Within LDA, TaOF$_2$ (P4/mmm) is found to have a V/N of 15.3 Å³/atom.
crystalline HfVN$_2$ in contact with a-ZrO$_2$ was studied in r²SCAN (remark: a learned potential made the glass; this method failed its lab check), where its EWF equals 3.685 eV.
Within r²SCAN, Rh$_3$P$_2$ (P-4m2) is found to have a ħω_p of 3.71 eV, a square root of the mean-square Fermi velocity of 4.07 ×10⁵ m/s, a product of electrical resistivity ρ and carrier mean free path λ of 15.4 ×10⁻¹⁶ Ω m², a lowest free-carrier plasma energy of 3.48 eV, a ħω_p (max) of 4.14 eV and a best-axis ρλ of 13.5 ×10⁻¹⁶ Ω m².
rambergite (manganese sulfide) was studied in r²SCAN, where its splitting between the top valence band and the next same-spin band equals 0.00 eV.
CaSe2 (C2/c) was studied in vdW-DF3-opt2, where its calculated band-gap energy equals 0.25 eV.
Within HSE06+SOC, BiSnBS4 (P21) is found to have a n$_i$ at 900 K of 3.6e+15 per cm³.
Within r²SCAN+rVV10, Ba8IrAu2 (C2/m) (remark: metallic, and in good metals electrons carry most of the heat) is found to have a K/μ of 2.27, a longitudinal wave velocity of 1.97 km/s, a transverse speed of sound of 1.04 km/s, a Debye velocity of 1.16 km/s, a Debye characteristic temperature of 94 K and a minimum phonon thermal conductivity of 0.17 W m⁻¹ K⁻¹.
Sn vacancy in amorphous ZnSnO3 (mean over sites) was studied in HSE (remark: this method missed its lab check; a learned potential made the glass; often inside a band), where its E$_t$ − E$_V$, vertical transition -3 → -4 equals 3.25 eV and its vertical charge transition level below the CBM, charge -3 to -4 equals -0.74 eV.
Within r²SCAN, BaGe2O5 (Cmce) is found to have a coefficient of thermal expansion (CTE) in the a direction at room temperature of 7.2 10⁻⁶/K, a linear thermal expansion coefficient α$_b$ at room temperature of 6.1 10⁻⁶/K and an α$_c$(300 K) of 18.1 10⁻⁶/K.
antimony selenobromide (P6$_3$mc) (at the lattice parameters of SbSeCl) was studied in MS1, where its calculated smallest valence-to-conduction band gap at the same k-point equals 1.062 eV.
Pd₄CuGaAs (P4/mmm, no. 123) was studied in r²SCAN, where its worst-axis resistivity scaling figure of merit ρ$_0$ × λ equals 15.1 ×10⁻¹⁶ Ω m².
Within r²SCAN, BaPd$_5$Ge$_2$ (Immm) is found to have a Fermi-level density of states of 0.47 per eV per atom.
Ba$_3$AgSbO$_6$ (R-3c) was studied in r²SCAN, where its formation energy relative to the convex hull equals 0.0 meV atom⁻¹, its cohesive energy (E$_{coh}$) equals 4.88 eV/atom, its mass density equals 6.61 g/cm^3 and its ΔH$_f$ (incl. SOC) equals -2.274 eV/atom.
LaRh2Al3 (Cmcm) was studied in r²SCAN, where its V/N equals 18.4 Å³/atom.
Within GGA-PBEsol, Co substituting for Fe (site 1 of 3) in Fe5Ge3 (C2/c) (1 in 20) is found to have a density of states within about 0.4 eV of the Fermi energy of 0.916 states/eV per atom, a spin polarisation near the Fermi level of -35.46 %, a net spin magnetisation per cell of 30.4 μ_B and a maximum local spin moment of 2.309 μ_B.
Within r²SCAN, the Tm$_3$Ir (001) surface (Pnma) (top layer Ir, then Tm) is found to have an azimuthally averaged tensile surface stress of -0.7 N/m.
Within r²SCAN+rVV10, LiAgCaI4 (Imma) is found to have an EFG tensor eigenvalue V$_{zz}$ for Li of 0.036 ×10²¹ V/m², a Li quadrupolar asymmetry parameter η$_Q$ of 0.32, a size of the Li NMR quadrupolar coupling C$_Q$ of 0.035 MHz, a highest zero-field quadrupole resonance frequency of the Li nuclei of 0.018 MHz, an EFG tensor eigenvalue V$_{zz}$ for Ag of -4.13 ×10²¹ V/m² and an Ag quadrupolar asymmetry parameter η$_Q$ of 0.56.
Within LMBJ, BeTe (P-3m1) is found to have a calculated smallest valence-to-conduction band gap at the same k-point of 3.215 eV. As measured, BeTe (zinc blende, F-43m) has a smallest direct gap of 4.1 eV (300 K, optical reflection).
Within r²SCAN, ErZnGe (P6$_3$/mmc) (elements: metals) is found to have an E$_{form}$ of the lowest-energy stoichiometric antisite pair of 0.66 eV.
Within r²SCAN, HgP$_2$H$_4$ (Cc) is found to have a V/N of 18.5 Å³/atom.
Within r²SCAN, ScCoIr$_2$Ga$_4$ (R-3m) is found to have a ħω_p of 3.28 eV, a square root of the mean-square Fermi velocity of 3.61 ×10⁵ m/s, a product of electrical resistivity ρ and carrier mean free path λ of 19.9 ×10⁻¹⁶ Ω m², a lowest free-carrier plasma energy of 1.77 eV, a ħω_p (max) of 3.82 eV and a best-axis ρλ of 15.0 ×10⁻¹⁶ Ω m².
BaMn$_2$P$_2$ (I4/mmm) was studied in r²SCAN, where its r2SCAN full-QHA average linear CTE at room temperature equals 17.5 10⁻⁶/K and its fraction of the positive contribution to thermal expansion canceled by modes with negative Grüneisen parameters at room temperature (r2SCAN) equals 0.00 %.
InBi$_4$Se$_7$ (P-3m1) was studied in rVV10, where its Voigt–Reuss–Hill shear modulus equals 16.76 GPa, its VRH Young's modulus equals 43.87 GPa, its second-order elastic constant C$_{11}$ equals 69.69 GPa, its second-order elastic constant C$_{12}$ equals 26.89 GPa, its second-order elastic constant C$_{13}$ equals 28.38 GPa and its second-order elastic constant C$_{33}$ equals 44.47 GPa.
Ba$_5$As$_3$Br (P6$_3$/mcm) was studied in r²SCAN+rVV10, where its energy released on reaction with solid magnesium equals 0.03 eV per Mg atom and its first-step mass gain due to Mg uptake equals 46.6 %.